DFT results

[r²SCAN+rVV10 shifted to the HSE06 gap] KAgNpTe3 (Cmcm, no. 63): computed blueshift of the absorption onset from the bandgap = 0.28 eV, direct absorption onset at α = 10 μm⁻¹ = 1.73 eV, absorption coefficient at 589 nm from direct transitions = 17 per μm, maximum theoretical PV efficiency for a 0.5-micrometer-thick absorber (direct absorption only) = 25.1 %
[r²SCAN+U shifted to the HSE06 gap] Mg2InWO6 (P1, no. 1): computed blueshift of the absorption onset from the bandgap = 0.36 eV, direct absorption onset at α = 10 μm⁻¹ = 4.12 eV, absorption coefficient at 589 nm from direct transitions = 4.8 per μm, maximum theoretical PV efficiency for a 0.5-micrometer-thick absorber (direct absorption only) = 16.9 %
[r²SCAN+U shifted to the HSE06 gap] ScV2O6 (Cm): computed blueshift of the absorption onset from the bandgap = 0.07 eV, direct absorption onset at α = 10 μm⁻¹ = 2.49 eV, absorption coefficient at 589 nm from direct transitions = 6.6 per μm, maximum theoretical PV efficiency for a 0.5-micrometer-thick absorber (direct absorption only) = 19.4 %
[r²SCAN+U+rVV10 shifted to the HSE06 gap] RbCuVCl6 (C2, no. 5): computed blueshift of the absorption onset from the bandgap = 0.10 eV, direct absorption onset at α = 10 μm⁻¹ = 3.68 eV, absorption coefficient at 589 nm from direct transitions = 0.00 per μm, maximum theoretical PV efficiency for a 0.5-micrometer-thick absorber (direct absorption only) = 9.1 %
[r²SCAN+rVV10 shifted to the HSE06 gap] Na2PbTcCl8 (P2/m, no. 10): computed blueshift of the absorption onset from the bandgap = 0.05 eV, direct absorption onset at α = 10 μm⁻¹ = 2.93 eV, absorption coefficient at 589 nm from direct transitions = 4.8 per μm, maximum theoretical PV efficiency for a 0.5-micrometer-thick absorber (direct absorption only) = 24.0 %
[r²SCAN+U+rVV10 shifted to the HSE06 gap] Rb2CuVCl6 (P-3m1): computed blueshift of the absorption onset from the bandgap = 0.07 eV, absorption coefficient at 589 nm from direct transitions = 6.9 per μm, maximum theoretical PV efficiency for a 0.5-micrometer-thick absorber (direct absorption only) = 20.7 %
[r²SCAN+U shifted to the HSE06 gap] CoTiV4O12 (C2): computed blueshift of the absorption onset from the bandgap = 0.21 eV, direct absorption onset at α = 10 μm⁻¹ = 4.16 eV, absorption coefficient at 589 nm from direct transitions = 0.00 per μm, maximum theoretical PV efficiency for a 0.5-micrometer-thick absorber (direct absorption only) = 9.3 %
[r²SCAN shifted to the HSE06 gap + SOC] Ac2NTeF (I-4m2): computed blueshift of the absorption onset from the bandgap = 0.14 eV, direct absorption onset at α = 10 μm⁻¹ = 3.23 eV, absorption coefficient at 589 nm from direct transitions = 0.00 per μm, maximum theoretical PV efficiency for a 0.5-micrometer-thick absorber (direct absorption only) = 11.3 %
[r²SCAN shifted to the HSE06 gap + SOC] BiI2F (Immm, no. 71): computed blueshift of the absorption onset from the bandgap = 0.12 eV, direct absorption onset at α = 10 μm⁻¹ = 2.27 eV, absorption coefficient at 589 nm from direct transitions = 0.00 per μm, maximum theoretical PV efficiency for a 0.5-micrometer-thick absorber (direct absorption only) = 18.4 %
[r²SCAN+rVV10 shifted to the HSE06 gap] Rb2PbO2 (P-1, no. 2): computed blueshift of the absorption onset from the bandgap = 0.46 eV, direct absorption onset at α = 10 μm⁻¹ = 3.49 eV, absorption coefficient at 589 nm from direct transitions = 0.00 per μm, maximum theoretical PV efficiency for a 0.5-micrometer-thick absorber (direct absorption only) = 3.1 %
[r²SCAN+rVV10 shifted to the HSE06 gap] AgSeS2O8 (C2/m, no. 12): computed blueshift of the absorption onset from the bandgap = 0.20 eV, direct absorption onset at α = 10 μm⁻¹ = 2.08 eV, absorption coefficient at 589 nm from direct transitions = 12 per μm, maximum theoretical PV efficiency for a 0.5-micrometer-thick absorber (direct absorption only) = 21.9 %
[r²SCAN+rVV10 shifted to the HSE06 gap] Sr2GeTe4 (P21/m, no. 11): computed blueshift of the absorption onset from the bandgap = 0.30 eV, direct absorption onset at α = 10 μm⁻¹ = 2.13 eV, absorption coefficient at 589 nm from direct transitions = 9.3 per μm, maximum theoretical PV efficiency for a 0.5-micrometer-thick absorber (direct absorption only) = 20.2 %